DFT results

tetragonal Zr2CrPt9 (P4/mmm, tetragonal) / DFT (r2SCAN) / Zr 4d orbital occupancy per atom 2.9 / zirconium 4d band centre (filled states only, Fermi level at zero) -3.80 eV / Cr 3d orbital occupancy per atom 4.8 / chromium 3d band centre (filled states only, Fermi level at zero) -1.72 eV / Pt 5d orbital occupancy per atom 8.9 / platinum 5d band centre (filled states only, Fermi level at zero) -3.59 eV
RbMgPO4·6H2O (Pmn21) / r2SCAN+rVV10 / electron effective mass along [100] 0.49 m_0 / conduction-band effective mass along c 0.50 m_0 / electron effective mass along the b axis 0.51 m_0
trigonal calcium antimonide (P-3m1, trigonal), temperature: 900, bands: hse06, carriers: holes, doping: 19 / AMSET without the carriers' screening of phonons (r2SCAN's bands fitted to HSE06's, with spin-orbit coupling) / hole mobility at 900 K (AMSET) 10 cm²/Vs / AMSET-calculated p-type mobility at 900 K along the axis with the second-highest mobility 4 cm²/Vs / POP share of the total hole scattering rate at 900 K (pure crystal) 95 % / Fröhlich scattering rate for holes in the pristine material at 900 K 312.8 per ps / μp from AMSET at 900 K and 10¹⁹ holes/cm³ 9 cm²/Vs / σ (p = 10¹⁹ cm⁻³, 900 K, AMSET) 15 S/cm
trigonal La2MgGa6 (P-3m1, trigonal) / DFT (r2SCAN) / hyperbolic window width 0.00 eV / absorptive part ε2 of the interband dielectric function averaged from 800 to 2500 nm 46
Al(111) deposited on LuMg(110) / r2SCAN+rVV10 / W_sep 2.24 J/m^2 / closest atomic contact across the interface 2.73 Å / contact potential across the interface 0.186 eV
Pb4ZrTi3O12 (I4mm), N on O's site, site 8d at 0.25 0 0.82 / hybrid DFT (HSE06) / (+/0) donor level above the valence band 0.66 eV / (+/0) donor level below the conduction band 2.67 eV / (0/-) acceptor level above the valence band 0.69 eV / (0/-) acceptor level below the conduction band 2.63 eV
trigonal KNaThF6 (P-3, trigonal), conduction electrons / HSE06 + SOC / maximum power factor per unit relaxation time (PF/τ) at 300 K 2.4 ×10¹⁰ W/(m K² s) / maximum power factor per unit relaxation time (PF/τ) at 600 K 3.7 ×10¹⁰ W/(m K² s) / maximum power factor per unit relaxation time (PF/τ) at 900 K 3.9 ×10¹⁰ W/(m K² s)
Ruddlesden–Popper Sr3Ti2O7, V_O, on the 2b lattice site at 0, 0, 0.5 / r2SCAN with HSE06 band edges (remark: further charges may be stable; Its formation energy is below zero at every Fermi level, so either the crystal takes up this defect in bulk, or a competing phase that would limit it isn't listed) / (2+/+) double donor level above the valence band 3.43 eV / (2+/+) double donor level below the conduction band 0.00 eV / (+/0) donor level above the valence band 3.44 eV / (+/0) donor level below the conduction band 0.00 eV